Calculated properties

With PBE+D3(BJ), we obtain for Bi3SbTe6 [No. 160] a volume of the unit cell (hexagonal axes, 30 atoms) of 992.2 Å³.
With GGA-PBEsol, we obtain for HfTiSnO6 [No. 149] a conventional cell volume (9 atoms) of 102.8 Å³.